Crystal & Space group & System & Method & Formation energy with respect to competing phases (LDA) [meV per atom] \\
\hline
Mg₃PtAg₂ & P3̄m1, #164 & compare: mixture & LDA against the same mixture relaxed again & 4 \\